Computed values

With r2SCAN, we obtain for PrThCo4 in R3m (remark: 4f moments left out) a total spin moment of 0.00 μB/formula unit.
Calculations on ZrTiCoSi2 in I-4m2 with PBE (remark: another spin order may be lower) yield a total spin moment of 1.22 μB/formula unit.
With r2SCAN, we obtain for Mg4Ti5 in I4/mmm, tetragonal (remark: another spin order may be lower) a total spin moment of 1.22 μB/formula unit.
With TPSS, we obtain for NiPtCoMn in Pmm2, orthorhombic (remark: another spin order may be lower) a total spin moment of 6.17 μB/formula unit.
With r2SCAN, we obtain for CoSc2 in I4/mcm, tetragonal a total spin moment of 0.00 μB/formula unit.
With r2SCAN, we obtain for Ni3Co8 in C2/m, monoclinic a total spin moment of 16.76 μB/formula unit.
Calculations on Be16Pd14CoFe in Fm-3m, cubic with r2SCAN yield a total spin moment of 0.00 μB/formula unit.
Calculations on UPTe in P4/nmm, tetragonal with HSE06 (remark: doubtful: it relaxed to a cell whose proportions differ from the given one's by over 8%; another spin order may be lower) yield a total spin moment of 2.06 μB/formula unit.
Calculations on Sn4VSe10 in P-3m1, trigonal with LDA (remark: another spin order may be lower) yield a total spin moment of 1.25 μB/formula unit.
Calculations on Ba5O6 in Cm, monoclinic with r2SCAN yield a total spin moment of 0.00 μB/formula unit.
With r2SCAN, we obtain for Np2RhKS4 in Cmcm, orthorhombic a total spin moment of 0.00 μB/formula unit.
With PBEsol, we obtain for Sc6O5 in C2/m, monoclinic a total spin moment of 0.00 μB/formula unit.
Calculations on Pt2La3 in R-3, rhombohedral with r2SCAN yield a total spin moment of 0.00 μB/formula unit.
With r2SCAN, we obtain for VZrP in Pnma, orthorhombic a total spin moment of 0.00 μB/formula unit.
Calculations on AuAgI2 in Ibam, orthorhombic with HSEsol yield a total spin moment of 0.00 μB/formula unit.
Calculations on Ga2Co3Gd in P6/mmm, hexagonal with r2SCAN (remark: the magnetic order is undecided) yield a total spin moment of 3.93 μB/formula unit.
With HSEsol, we obtain for Ag4SeO4 in I-4 a total spin moment of 0.00 μB/formula unit.
With PBEsol, we obtain for Ga2Pd2Ce in P4/nmm, tetragonal (remark: other calculations of this phase find no net moment) a total spin moment of 0.61 μB/formula unit.
With PBEsol+U+SOC, we obtain for TmKO2 in R-3m, rhombohedral (remark: other calculations of this phase find no net moment) a total spin moment of 1.80 μB/formula unit.
Calculations on V2MgH6 in I4/mmm, tetragonal with r2SCAN yield a total spin moment of 0.00 μB/formula unit.
With r2SCAN+rVV10, we obtain for Au2KI3 in C2/m, monoclinic a total spin moment of 0.00 μB/formula unit.
With r2SCAN+rVV10, we obtain for ZrCr2MgTe5 in C2/m, monoclinic (remark: the magnetic order is undecided) a total spin moment of 7.96 μB/formula unit.
Calculations on MnFr2I6 in Fm-3m, cubic with MGGAC yield a total spin moment of 3.00 μB/formula unit.
Calculations on Co2Zr6C5N in Pmmm, orthorhombic with PBEsol yield a total spin moment of 0.00 μB/formula unit.
With r2SCAN, we obtain for NbRu3B in Pm-3m a total spin moment of 0.00 μB/formula unit.
Calculations on BiAlRu3Y in P-6m2, hexagonal with HSEsol (remark: another spin order may be lower) yield a total spin moment of 1.42 μB/formula unit.
Calculations on scheelite-type KTcO4 in I41/a with r2SCAN+rVV10 yield a total spin moment of 0.00 μB/formula unit.
Calculations on WC-type CrC in P-6m2 with r2SCAN yield a total spin moment of 0.00 μB/formula unit.
With r2SCAN, we obtain for Rb2SiO3 in Cmcm a total spin moment of 0.00 μB/formula unit.
Calculations on Ni2ThSi in Cmcm, orthorhombic with r2SCAN yield a total spin moment of 0.00 μB/formula unit.
With HSE06, we obtain for ThPbF6 in P-6m2, hexagonal a total spin moment of 0.00 μB/formula unit.
Calculations on MoWP2O8F2 in P-1 with r2SCAN (remark: another spin order may be lower) yield a total spin moment of 1.02 μB/formula unit.